1. AgCuHgGeSe₄ (I-4, #82), electron transport: r2SCAN + SOC (remark: The undoped crystal's own electrons and holes change the coefficient by 10 μV/K or more up to 10¹⁸ per cm³ at 300 K, up to 10¹⁹ at 600 K and up to 10¹⁹ at 900 K, and the second set's often at heavier doping and lower temperature too. Those values hang on the gap, and on giving electrons and holes the same relaxation time. r2SCAN can close a real gap) Seebeck coefficient S at T = 300 K and doping concentration 1e+18 cm⁻³ -75 μV/K, Seebeck coefficient S at T = 300 K and doping concentration 1e+19 cm⁻³ -62 μV/K, Seebeck coefficient S at T = 300 K and doping concentration 1e+20 cm⁻³ -52 μV/K
2. ZrSiTe (P4/nmm, #129), electron transport: HSE06 + SOC Seebeck coefficient S at T = 300 K and doping concentration 1e+18 cm⁻³ -5 μV/K, Seebeck coefficient S at T = 300 K and doping concentration 1e+19 cm⁻³ -5 μV/K, Seebeck coefficient S at T = 300 K and doping concentration 1e+20 cm⁻³ -5 μV/K
3. InAlS₂ (C2/c, #15), hole transport: HSE06 + SOC Seebeck coefficient S at T = 300 K and doping concentration 1e+18 cm⁻³ 573 μV/K, Seebeck coefficient S at T = 300 K and doping concentration 1e+19 cm⁻³ 376 μV/K, Seebeck coefficient S at T = 300 K and doping concentration 1e+20 cm⁻³ 186 μV/K, Seebeck coefficient S at T = 300 K and doping concentration 1e+21 cm⁻³ 48 μV/K
4. Ba₃Sr₃As₄P₂ (P-62m, #189), hole transport: HSE06 + SOC Seebeck coefficient S at T = 300 K and doping concentration 1e+18 cm⁻³ 444 μV/K, Seebeck coefficient S at T = 300 K and doping concentration 1e+19 cm⁻³ 252 μV/K, Seebeck coefficient S at T = 300 K and doping concentration 1e+20 cm⁻³ 100 μV/K, Seebeck coefficient S at T = 300 K and doping concentration 1e+21 cm⁻³ 36 μV/K
5. RbCa2Nb3O10 (P4/mmm), holes: r2SCAN + SOC Seebeck coefficient S at T = 300 K and doping concentration 1e+18 cm⁻³ 746 μV/K, Seebeck coefficient S at T = 300 K and doping concentration 1e+19 cm⁻³ 547 μV/K, Seebeck coefficient S at T = 300 K and doping concentration 1e+20 cm⁻³ 349 μV/K, Seebeck coefficient S at T = 300 K and doping concentration 1e+21 cm⁻³ 151 μV/K
6. BaPdSi (P2₁3, #198), electron transport: r2SCAN + SOC (remark: The undoped crystal's own electrons and holes change the coefficient by 10 μV/K or more up to 10²¹ per cm³ at 300 K, up to 10²¹ at 600 K and up to 10²¹ at 900 K, and the second set's often at heavier doping and lower temperature too. Those values, of which some even have their sign reversed, hang on the overlap, and on giving electrons and holes the same relaxation time. HSE06 gives these bands no gap) Seebeck coefficient S at T = 300 K and doping concentration 1e+18 cm⁻³ 8 μV/K, Seebeck coefficient S at T = 300 K and doping concentration 1e+19 cm⁻³ 8 μV/K, Seebeck coefficient S at T = 300 K and doping concentration 1e+20 cm⁻³ 8 μV/K, Seebeck coefficient S at T = 300 K and doping concentration 1e+21 cm⁻³ 7 μV/K
7. NaGaCl4 (P212121), holes: r2SCAN + SOC (remark: The holes are so heavy that they may hop rather than move in bands, which the calculation assumes) Seebeck coefficient S at T = 300 K and doping concentration 1e+18 cm⁻³ 730 μV/K, Seebeck coefficient S at T = 300 K and doping concentration 1e+19 cm⁻³ 532 μV/K, Seebeck coefficient S at T = 300 K and doping concentration 1e+20 cm⁻³ 336 μV/K, Seebeck coefficient S at T = 300 K and doping concentration 1e+21 cm⁻³ 153 μV/K
8. PdSnS₃ (C2/m, #12), hole transport: HSE06 + SOC Seebeck coefficient S at T = 300 K and doping concentration 1e+18 cm⁻³ 515 μV/K, Seebeck coefficient S at T = 300 K and doping concentration 1e+19 cm⁻³ 318 μV/K, Seebeck coefficient S at T = 300 K and doping concentration 1e+20 cm⁻³ 133 μV/K, Seebeck coefficient S at T = 300 K and doping concentration 1e+21 cm⁻³ 28 μV/K
9. sphalerite ZnTe, electron transport: HSE06 + SOC Seebeck coefficient S at T = 300 K and doping concentration 1e+18 cm⁻³ -225 μV/K, Seebeck coefficient S at T = 300 K and doping concentration 1e+19 cm⁻³ -77 μV/K, Seebeck coefficient S at T = 300 K and doping concentration 1e+20 cm⁻³ -71 μV/K
10. La2ZnSnS5 (Cmc21), holes: r2SCAN + SOC (remark: The undoped crystal's own electrons and holes change the coefficient by 10 μV/K or more up to 10¹⁹ per cm³ at 900 K, and the second set's often at heavier doping and lower temperature too. Those values hang on the gap, and on giving electrons and holes the same relaxation time. r2SCAN usually makes a gap too narrow. HSE06 gives these bands a gap of 1.09 eV) Seebeck coefficient S at T = 300 K and doping concentration 1e+18 cm⁻³ 549 μV/K, Seebeck coefficient S at T = 300 K and doping concentration 1e+19 cm⁻³ 352 μV/K, Seebeck coefficient S at T = 300 K and doping concentration 1e+20 cm⁻³ 173 μV/K, Seebeck coefficient S at T = 300 K and doping concentration 1e+21 cm⁻³ 59 μV/K
11. CdGeAsP (I2₁2₁2₁, #24), electron transport: r2SCAN + SOC (remark: The undoped crystal's own electrons and holes change the coefficient by 10 μV/K or more up to 10¹⁸ per cm³ at 900 K, and the second set's often at heavier doping and lower temperature too. Those values hang on the gap, and on giving electrons and holes the same relaxation time. r2SCAN usually makes a gap too narrow. HSE06 gives these bands a gap of 1.07 eV) Seebeck coefficient S at T = 300 K and doping concentration 1e+18 cm⁻³ -153 μV/K, Seebeck coefficient S at T = 300 K and doping concentration 1e+19 cm⁻³ -48 μV/K
12. CuInGeSe₄ (I-4, #82), electron transport: HSE06 + SOC Seebeck coefficient S at T = 300 K and doping concentration 1e+18 cm⁻³ -275 μV/K, Seebeck coefficient S at T = 300 K and doping concentration 1e+19 cm⁻³ -109 μV/K, Seebeck coefficient S at T = 300 K and doping concentration 1e+20 cm⁻³ -41 μV/K
13. Ag₂PdF₆ (P4₂/mnm, #136), electron transport: r2SCAN + SOC (remark: The undoped crystal's own electrons and holes change the coefficient by 10 μV/K or more up to 10¹⁹ per cm³ at 900 K, and the second set's often at heavier doping and lower temperature too. Those values hang on the gap, and on giving electrons and holes the same relaxation time. r2SCAN usually makes a gap too narrow) Seebeck coefficient S at T = 300 K and doping concentration 1e+18 cm⁻³ -649 μV/K, Seebeck coefficient S at T = 300 K and doping concentration 1e+19 cm⁻³ -451 μV/K, Seebeck coefficient S at T = 300 K and doping concentration 1e+20 cm⁻³ -252 μV/K, Seebeck coefficient S at T = 300 K and doping concentration 1e+21 cm⁻³ -62 μV/K
14. Cu₄TiS₄ (I-42m, #121), electron transport: r2SCAN + SOC Seebeck coefficient S at T = 300 K and doping concentration 1e+18 cm⁻³ -623 μV/K, Seebeck coefficient S at T = 300 K and doping concentration 1e+19 cm⁻³ -425 μV/K, Seebeck coefficient S at T = 300 K and doping concentration 1e+20 cm⁻³ -233 μV/K, Seebeck coefficient S at T = 300 K and doping concentration 1e+21 cm⁻³ -71 μV/K
15. Sr₂P₂TeO₉ (P-1, #2), electron transport: r2SCAN + SOC Seebeck coefficient S at T = 300 K and doping concentration 1e+18 cm⁻³ -604 μV/K, Seebeck coefficient S at T = 300 K and doping concentration 1e+19 cm⁻³ -406 μV/K, Seebeck coefficient S at T = 300 K and doping concentration 1e+20 cm⁻³ -211 μV/K, Seebeck coefficient S at T = 300 K and doping concentration 1e+21 cm⁻³ -45 μV/K
16. YCu₂ScO₄ (P-3m1, #164), hole transport: HSE06 + SOC Seebeck coefficient S at T = 300 K and doping concentration 1e+18 cm⁻³ 773 μV/K, Seebeck coefficient S at T = 300 K and doping concentration 1e+19 cm⁻³ 575 μV/K, Seebeck coefficient S at T = 300 K and doping concentration 1e+20 cm⁻³ 377 μV/K, Seebeck coefficient S at T = 300 K and doping concentration 1e+21 cm⁻³ 184 μV/K
17. Rb₂Be₂Si₂O₇ (Pnn2, #34), hole transport: HSE06 + SOC Seebeck coefficient S at T = 300 K and doping concentration 1e+18 cm⁻³ 665 μV/K, Seebeck coefficient S at T = 300 K and doping concentration 1e+19 cm⁻³ 468 μV/K, Seebeck coefficient S at T = 300 K and doping concentration 1e+20 cm⁻³ 274 μV/K, Seebeck coefficient S at T = 300 K and doping concentration 1e+21 cm⁻³ 115 μV/K
18. Sr₃Ca₂Si₂N₆ (C2/c, #15), electron transport: r2SCAN + SOC Seebeck coefficient S at T = 300 K and doping concentration 1e+18 cm⁻³ -394 μV/K, Seebeck coefficient S at T = 300 K and doping concentration 1e+19 cm⁻³ -205 μV/K, Seebeck coefficient S at T = 300 K and doping concentration 1e+20 cm⁻³ -66 μV/K
19. In₄S₃ (Pnnm, #58), hole transport: r2SCAN + SOC (remark: The undoped crystal's own electrons and holes change the coefficient by 10 μV/K or more up to 10¹⁸ per cm³ at 900 K, and the second set's often at heavier doping and lower temperature too. Those values hang on the gap, and on giving electrons and holes the same relaxation time. r2SCAN usually makes a gap too narrow. HSE06 gives these bands a gap of 1.03 eV) Seebeck coefficient S at T = 300 K and doping concentration 1e+18 cm⁻³ 403 μV/K, Seebeck coefficient S at T = 300 K and doping concentration 1e+19 cm⁻³ 211 μV/K, Seebeck coefficient S at T = 300 K and doping concentration 1e+20 cm⁻³ 79 μV/K
20. ScGaF6 (Fm-3m), holes: r2SCAN + SOC Seebeck coefficient S at T = 300 K and doping concentration 1e+18 cm⁻³ 817 μV/K, Seebeck coefficient S at T = 300 K and doping concentration 1e+19 cm⁻³ 619 μV/K, Seebeck coefficient S at T = 300 K and doping concentration 1e+20 cm⁻³ 420 μV/K, Seebeck coefficient S at T = 300 K and doping concentration 1e+21 cm⁻³ 223 μV/K
21. CuP₂ (P2₁/c, #14), electron transport: r2SCAN + SOC (remark: The undoped crystal's own electrons and holes change the coefficient by 10 μV/K or more up to 10¹⁸ per cm³ at 900 K, and the second set's often at heavier doping and lower temperature too. Those values hang on the gap, and on giving electrons and holes the same relaxation time. r2SCAN usually makes a gap too narrow. HSE06 gives these bands a gap of 1.52 eV) Seebeck coefficient S at T = 300 K and doping concentration 1e+18 cm⁻³ -545 μV/K, Seebeck coefficient S at T = 300 K and doping concentration 1e+19 cm⁻³ -347 μV/K, Seebeck coefficient S at T = 300 K and doping concentration 1e+20 cm⁻³ -158 μV/K, Seebeck coefficient S at T = 300 K and doping concentration 1e+21 cm⁻³ -53 μV/K
22. TaCoSi (Pnma, #62), electron transport: HSE06 + SOC Seebeck coefficient S at T = 300 K and doping concentration 1e+18 cm⁻³ 10 μV/K, Seebeck coefficient S at T = 300 K and doping concentration 1e+19 cm⁻³ 10 μV/K, Seebeck coefficient S at T = 300 K and doping concentration 1e+20 cm⁻³ 8 μV/K, Seebeck coefficient S at T = 300 K and doping concentration 1e+21 cm⁻³ -14 μV/K
23. Ag₂SnSe₂S (Cmc2₁, #36), hole transport: HSE06 + SOC Seebeck coefficient S at T = 300 K and doping concentration 1e+18 cm⁻³ 598 μV/K, Seebeck coefficient S at T = 300 K and doping concentration 1e+19 cm⁻³ 400 μV/K, Seebeck coefficient S at T = 300 K and doping concentration 1e+20 cm⁻³ 209 μV/K, Seebeck coefficient S at T = 300 K and doping concentration 1e+21 cm⁻³ 66 μV/K
24. La₂Ti₄O₁₁ (C2/c, #15), hole transport: r2SCAN + SOC Seebeck coefficient S at T = 300 K and doping concentration 1e+18 cm⁻³ 729 μV/K, Seebeck coefficient S at T = 300 K and doping concentration 1e+19 cm⁻³ 531 μV/K, Seebeck coefficient S at T = 300 K and doping concentration 1e+20 cm⁻³ 333 μV/K, Seebeck coefficient S at T = 300 K and doping concentration 1e+21 cm⁻³ 139 μV/K